Computed values

crystal & space group & method & remark & result \\
\hline
monoclinic sodium samarium thulium oxide Na3SmTm2O6 & No. 12 & r2SCAN meta-GGA & 4f levels left out & convex hull distance ΔE_hull 19 meV atom⁻¹; calculated density 6.60 g cm⁻³ \\
triclinic sodium silver tin chloride Na2AgSnCl8 & No. 2 & r²SCAN+rVV10 & - & convex hull distance ΔE_hull 47 meV atom⁻¹; E_coh 2.96 eV per atom; calculated density 3.08 g cm⁻³; E_form (SOC) -1.343 eV per atom \\
hexagonal cesium potassium copper arsenide CsK4CuAs2 & No. 194 & r²SCAN+rVV10 & - & convex hull distance ΔE_hull 5 meV atom⁻¹; E_coh 2.30 eV per atom; calculated density 3.08 g cm⁻³ \\
monoclinic lithium niobium oxide Li2Nb4O11 & No. 12 & r²SCAN+rVV10 & - & convex hull distance ΔE_hull 100 meV atom⁻¹; E_coh 6.41 eV per atom; calculated density 4.03 g cm⁻³ \\